We ran LDA on the Nb-Zn compound Nb3Zn2 (I4/mmm, #139) and found that its electronic density of states near the Fermi level (within about 0.2 eV) is 0.841 states/eV per atom. When the Ti-Pd-Au-Ga compound Ti2PdAuGa4 (Amm2, #38) is calculated with revTPSS, the electronic density of states near the Fermi level (within about 0.2 eV) is 0.732 states/eV per atom.